First-principles data

Calculations on ScAl3N4 in Amm2 (atomic ordering with Amm2 symmetry) with revTPSS yield a strong optical absorption onset E_onset at 10 μm⁻¹ of 3.981 eV, an optical reflectivity at a wavelength of 589 nm of 17.88 %, a refractive index at 589 nm of 2.465, an optical extinction coefficient at a wavelength of 589 nm of 0.000, a refractive index at 193 nm of 2.330 and an optical extinction coefficient at a wavelength of 193 nm of 1.391.

Calculations on Sr3PSb in Pmmn with DD-r²SCANH yield a strong optical absorption onset E_onset at 10 μm⁻¹ of 2.388 eV, an optical reflectivity at a wavelength of 589 nm of 28.58 %, a refractive index at 589 nm of 3.292, an optical extinction coefficient at a wavelength of 589 nm of 0.118, a refractive index at 193 nm of 1.385 and an optical extinction coefficient at a wavelength of 193 nm of 1.761.

In experiments on unstrained MnMoO4 (C2/m), the refractive index is 2.11 (mean index, strongly birefringent). Calculations on manganese molybdate (MnMoO4) in P4/nbm (lattice parameters set to CaMoO4 values) with PBEsol yield a strong optical absorption onset E_onset at 10 μm⁻¹ of 2.632 eV, an optical reflectivity at a wavelength of 589 nm of 24.87 %, a refractive index at 589 nm of 2.974, an optical extinction coefficient at a wavelength of 589 nm of 0.207, a refractive index at 193 nm of 2.019 and an optical extinction coefficient at a wavelength of 193 nm of 1.378.

With RS-DDH, we obtain for LuScCu2O2Se2 in P4mm (uniaxially strained by -4.5% along [110], zero transverse strain) a strong optical absorption onset E_onset at 10 μm⁻¹ of 2.931 eV, an optical reflectivity at a wavelength of 589 nm of 25.31 %, a refractive index at 589 nm of 3.025, an optical extinction coefficient at a wavelength of 589 nm of 0.000, a refractive index at 193 nm of 2.867 and an optical extinction coefficient at a wavelength of 193 nm of 1.545.